First-principles data

half-Heusler LuNiSb (space group F-43m) by r²SCAN => unit-cell volume 241.2 Å³, number of formula units Z 4